DFT results

compound	space group	theory	electron density-of-states effective mass [m_e]	Nc at 300 K [per cm³]	spacing of the two lowest conduction bands in the spin channel of the CBM [eV]	mh [m_e]	hole DOS mass mdh [m_e]	effective density of states in the valence band at 300 K [per cm³]
Li2CaNpTe4	P2/m	r²SCAN+rVV10	3.4	1.6e+20	0.02	1.1	3.4	1.6e+20